formula  symmetry  method  me* [mₑ]
La2InRhO6  P21/c  r2SCAN meta-GGA  1.40
ordered GaSb0.5P0.5  I-42d  r2SCAN meta-GGA  0.18
SrRa5O6  C2/m  r2SCAN meta-GGA  0.52
Sc7YSr4O16  Pm  r2SCAN meta-GGA  0.87